Simulation summary

LaScPd6 (P4/mmm), In substituting for Pd (next to 8 Pd and 4 Sc), 1 in 24 by HSE06 (remark: doubtful: it includes the strain energy of another functional's geometry) -> ΔE$_{sub}$ -0.78 eV
tetragonal GaMn$_2$Zn (No. 123), point defect Al$_\text{Ga}$, 1 in every 8 substituted by BEEF-vdW (remark: doubtful: it includes the strain energy of another functional's geometry) -> ΔE$_{sub}$ -0.17 eV